First-principles data

## Y2Ba3O5Cl2 [I4/mmm]
DFT (r2SCAN) results
volume of the conventional unit cell: 487.4 Å³
number of formula units Z: 2

## SnAlNaTe3Se [P1]
DFT (PBEsol) results
conventional cell volume: 237.8 Å³
number of formula units Z: 1
volume per atom: 33.97 Å³

## Mg2Ge3ZnO6 [Pm]
rev-vdW-DF2 results
unit cell volume: 160.8 Å³
number of formula units Z: 1

## Hf2CaBaO6 [I-42m]
MACE-MPA-0 (machine-learned potential) results
conventional cell volume (20 atoms): 279.9 Å³

## TlTe4 [I4/mmm]
r2SCAN+rVV10 results
unit cell volume: 355.0 Å³
number of formula units Z: 2
volume per atom: 35.50 Å³

## Os7W6 [R-3m]
DFT (r2SCAN) results
unit cell volume (hexagonal axes): 597.4 Å³
number of formula units Z: 3
volume per atom: 15.32 Å³

## Sc4BBr6 [Pbam]
r2SCAN+rVV10 results
conventional cell volume (22 atoms): 579.3 Å³

## Pt2Mn5Re [P4/mmm]
SevenNet-l3i5 (machine-learned potential) results
remark: doubtful: it relaxed to a cell whose proportions differ from the given one's by over 8%
cell volume (Z = 1): 109.5 Å³
volume per atom: 13.68 Å³

## Cs5P5Se12 [P-4]
r2SCAN+rVV10 results
volume of the unit cell (44 atoms): 1449 Å³

## Au2SrGeS2Se2 [P2_12_12]
hybrid DFT (HSE06) results
unit-cell volume: 428.1 Å³
number of formula units Z: 2

## MnCd2I6 [P-31m]
r2SCAN+rVV10 results
unit-cell volume (9 atoms): 316.1 Å³

## Sn2TiO6 [C222]
SevenNet-l3i5 (machine-learned potential) results
unit cell volume: 406.6 Å³
number of formula units Z: 2

## AlTi2BaO6 [Cm]
DFT (PBEsol) results
volume of the conventional unit cell (Z = 2): 220.3 Å³

## Ca7CuW8O32 [P-4]
r2SCAN+U+rVV10 results
volume of the conventional unit cell (48 atoms): 599.0 Å³

## CoGeAs [Pmn21]
DFT (r2SCAN) results
volume of the unit cell (Z = 2): 90.24 Å³

## alpha-HgNa
DFT (PBE) results
unit cell volume: 426.2 Å³
number of atoms in the cell: 16

## Pb5S4Te [R-3m]
DFT (r2SCAN) results
unit-cell volume (hexagonal axes): 844.4 Å³
number of formula units Z: 3

## Cu2Sr3Sb4 [C2/m]
r2SCAN+rVV10 results
volume of the unit cell: 511.4 Å³
number of atoms in the cell: 18
volume per atom: 28.41 Å³

## CuLa2Si3 [P-6m2]
DFT (r2SCAN) results
unit cell volume: 128.8 Å³
number of formula units Z: 1
volume per atom: 21.47 Å³

## PuSr2KO6 [P2_1/c]
r2SCAN+U results
unit cell volume (20 atoms): 326.6 Å³

## cubic dicalcium stannide
PET-OMat-S+D3(BJ) (machine-learned potential) results
cell volume: 415.6 Å³
number of formula units Z: 4
volume per atom: 34.64 Å³

## Cd5ZnTe6 [R3]
AM05 results
conventional cell volume (hexagonal axes, Z = 3): 1218 Å³

## rubidium-intercalated graphite (RbC8)
BLYP results
unit cell volume (72 atoms): 1032 Å³

## AlCuAuHf [F-43m]
DFT (LDA) results
cell volume (Z = 4): 251.8 Å³

## hafnium(IV) sulfide [R-3m]
vdW-DF2 results
volume of the conventional unit cell (hexagonal axes, 9 atoms): 223.1 Å³

## Mn3MoSe4 [P-43m]
DFT (r2SCAN) results
remark: doubtful
unit cell volume: 195.7 Å³
number of atoms in the cell: 8

## copper chromium diselenide [R3m]
DFT (PBE) results
volume of the conventional unit cell (hexagonal axes, Z = 3): 232.3 Å³

## SnGe [R-3m]
GFN1-xTB (tight binding) results
unit cell volume (hexagonal axes, 12 atoms): 343.8 Å³

## Rh3ScB2 [P6/mmm]
DFT (r2SCAN) results
unit cell volume (Z = 1): 75.36 Å³

## InAuHg2Te4 [I-42m]
r2SCAN+rVV10 results
unit cell volume (Z = 2): 540.0 Å³
volume per atom: 33.75 Å³

## NiMo2O6 [Pbcn]
hybrid DFT (HSE06) results
unit cell volume: 389.2 Å³
number of formula units Z: 4

## Zr5Rh4Pd [P4/mmm]
DFT (r2SCAN) results
cell volume: 178.5 Å³
number of atoms in the cell: 10